Crystal & Symmetry & Functional & Result \\
\hline
Sr6Ag3Zn & P21/m & r²SCAN & unit cell volume 745.2 Å³; number of atoms in the cell 20; volume per atom 37.26 Å³ \\
AlPS2Se2 & #1 & AM05 & unit cell volume (Z = 1) 149.1 Å³ \\
Rh5V3 & #38 & r2SCAN+rVV10 & unit cell volume 212.8 Å³; number of formula units Z 2 \\
Fe2PdPt & #123 & EAM (force field) & unit cell volume (Z = 1) 51.94 Å³ \\
CInTi2 & #194 & rVV10 & unit cell volume (Z = 2) 123.0 Å³ \\
Zn3PI3 & Pm & PET-OMat-S (machine-learned potential) & unit cell volume (7 atoms) 218.2 Å³ \\
ferroelectric orthorhombic hafnium oxide & - & GGA-PBEsol & unit cell volume (Z = 4) 132.2 Å³ \\
Ag6NbS8Ta & #115 & HSE & unit cell volume 460.5 Å³; number of formula units Z 1 \\
MoN2Zr & #194 & r²SCAN & unit cell volume (Z = 2) 87.20 Å³; volume per atom 10.90 Å³ \\
IrNi2Rh2 & #166 & r²SCAN & unit cell volume (hexagonal axes, 15 atoms) 192.4 Å³; volume per atom 12.83 Å³ \\
S2Se2SnTi & #156 & PBE+D3(BJ) & unit cell volume (Z = 1) 130.8 Å³ \\
Ag2Al & #8 & GGA-PBEsol & unit cell volume 194.8 Å³; number of formula units Z 4 \\
BaPb3S2Se4Sr2 & #5 & r²SCAN & unit cell volume 726.0 Å³; number of formula units Z 2; volume per atom 30.25 Å³ \\
Ge3Sr & #139 & r²SCAN & unit cell volume 729.0 Å³; number of atoms in the cell 32 \\
GaBi (gallium bismuthide) & #221 & rMS-RPBEl & unit cell volume 50.73 Å³; number of atoms in the cell 2 \\
AgCd2S2Se2Tl & #42 & r²SCAN & unit cell volume 869.4 Å³; number of atoms in the cell 32 \\
C2Ge3Pb5 & #8 & SOGGA & unit cell volume 505.6 Å³; number of formula units Z 2 \\
CdHgSe2 & P3m1 & Stillinger-Weber (force field) & unit cell volume 111.6 Å³; number of formula units Z 1 \\
RbCsMgBr2Cl2 & I4mm & PET-OMat-S (machine-learned potential) & unit cell volume (Z = 2) 471.3 Å³ \\
ZnSiN2 & R-3m & PBE+D3 & unit cell volume (hexagonal axes) 103.4 Å³; number of formula units Z 3 \\
elpasolite cesium sodium yttrium chloride & - & PET-OMat-S+D3(BJ) (machine-learned potential) & unit cell volume (Z = 4) 1233 Å³ \\
CsNaLiSb & P21/m & GGA-PBEsol & unit cell volume (8 atoms) 297.3 Å³; volume per atom 37.16 Å³ \\
Cu2Zn & #139 & GGA-PBE & unit cell volume (Z = 2) 76.50 Å³ \\
AuIrMo & #11 & GGA-PBEsol & unit cell volume 91.20 Å³; number of formula units Z 2; volume per atom 15.20 Å³ \\